When the lanthanum bismuth technetium oxide LaBiTc₂O₁₀ (P1) is calculated with r2SCANh, the magnetic moment is 0.00 μB/formula unit.

We ran r²SCAN on intermetallic Co₂Pd₂Ni₃ (Imm2) (remark: another spin order may be lower) and found that its magnetic moment is 6.88 μB/formula unit.

We ran r²SCAN on Ba12SrCa6 (R-3) and found that its magnetic moment is 0.84 μB/formula unit.

We ran r²SCAN on intermetallic Fe₂Rh₄ZnAl (P4/mmm) and found that its total magnetic moment is 9.03 μB per formula unit.

When Li4NiCo3O8 (R-3m) is calculated with r²SCAN, the total magnetic moment is 1.00 μB per formula unit.

When Ni5Cu7 (Cmmm) is calculated with r²SCAN, the total magnetic moment is 2.31 μB per formula unit.

When NaMnAsO4 (Pnma) is calculated with r²SCAN (remark: not the ground state), the net moment is 5.00 μB/formula unit.

When the tungsten rhenium telluride WReTe₄ (P6̄m2) is calculated with r²SCAN (remark: another spin order may be lower), the total magnetic moment is 0.95 μB per formula unit.

We ran r²SCAN on Ti2BSb (P63/mmc) and found that its net moment per formula unit is 0.00 μB.

When ScNi3 (R-3m) is calculated with r²SCAN, the magnetic moment is 0.67 μB/formula unit.

When the yttrium gold telluride YAuTe₂ (Cm) is calculated with r2SCAN+rVV10, the net magnetic moment is 0.00 μB/formula unit.

When the silver gold oxide AgAu₃O₆ (P1) is calculated with r2SCAN+rVV10, the total spin moment per formula unit is 0.00 μB.

We ran r2SCAN+U on Li7Mn9Rh7O32 (R3m) (remark: the magnetic order is undecided) and found that its net moment per formula unit is 27.00 μB.

When NdCuO3 (Pbcm) is calculated with r2SCAN+U (remark: 4f moments left out), the total magnetic moment is 0.00 μB/formula unit.

When the yttrium cobalt telluride Y₂Co₂Te (P6₃/mmc) is calculated with r²SCAN, the total magnetic moment per formula unit is 0.00 μ_B.

When the gadolinium iron hydride GdFe₂H₆ (F4̄3m) is calculated with r²SCAN, the magnetic moment is 4.00 μB/formula unit.

We ran r²SCAN on Pd2Co8Ni (C2/m) (remark: another spin order may be lower) and found that its net moment per formula unit is 16.37 μB.

We ran PBE+U on the sodium lithium chromium oxide NaLi₄CrO₄ (Pmmn) (remark: another spin order may be lower) and found that its total magnetic moment per formula unit is 3.0 μB.

We ran r2SCAN+U+rVV10 on Sr₂CrO₃Br (P4/nmm) and found that its net magnetic moment is 0.00 μB/formula unit.

We ran r2SCAN+U on V₃Si₂O₈ (Pc) and found that its magnetic moment is 0.00 μB per formula unit.

When Na2Ti4O9 (P-3c1) is calculated with r2SCAN+rVV10, the magnetic moment is 0.00 μB/formula unit.

When V₄C₃S₂ (P3̄m1) is calculated with r²SCAN, the total magnetic moment is 0.00 μB per formula unit.

When the barium copper titanium oxide Ba₄CuTi₃O₁₂ (C2/m) is calculated with r2SCAN+U (remark: the magnetic order is undecided), the total spin moment is 1.0 μB per formula unit.

When alpha-Sr₂CrO₄ (I4/mmm) is calculated with r2SCAN+U, the total magnetic moment per formula unit is 0.00 μB.